Simulation summary

YScO3 (P6_3cm), n-type carriers; HSE06 + SOC; Seebeck coefficient at 300 K (doping 1e+18 per cm³): -635 μV/K; Seebeck coefficient at 300 K (doping 1e+19 per cm³): -437 μV/K; Seebeck coefficient at 300 K (doping 1e+20 per cm³): -239 μV/K; Seebeck coefficient at 300 K (doping 1e+21 per cm³): -62 μV/K
C15H12N2O4S (P-1); r²SCAN+rVV10 shifted to the HSE06 gap; calculated onset above band gap: 0.02 eV; onset of direct absorption at 10 per μm: 2.41 eV; direct absorption at 589 nm: 0.00 per μm; efficiency of an ideal solar cell 0.5 μm thick by direct absorption: 12.7 %
Sc4SbTe4 (C2/m), (31-2) surface, ending in Sc4SbTe4 over Sc4SbTe4; r²SCAN+rVV10; work function: 4.0 eV
Sc5CS5 (C2/m); DFT (r2SCAN) (remark: metallic, and in good metals electrons carry most of the heat); bulk over shear modulus: 1.41; longitudinal sound speed: 7.58 km/s; transverse sound speed: 4.58 km/s; mean sound speed: 5.06 km/s; Debye temperature: 573 K; minimum lattice thermal conductivity: 1.3 W/(m K)
Bi7Sb (R3m); MACE-MPA-0 (machine-learned potential); formation energy: 0.0 eV per atom
HfZrMoZn (P4mm); DFT (r2SCAN); resistivity times mean free path along worst axis: 13.8 ×10⁻¹⁶ Ω m²
LaMg2GeN (Cmcm); DFT (r2SCAN); field gradient Vzz (La): -11.0 ×10²¹ V/m²; field gradient's asymmetry (La): 0.82; quadrupole coupling size (La): 54.9 MHz; highest NQR line (La): 10.9 MHz; field gradient Vzz (Mg): -2.03 ×10²¹ V/m²; field gradient's asymmetry (Mg): 0.19
LaNbPO (P4/nmm); hybrid DFT (HSE06); calculated band gap: 0.0 eV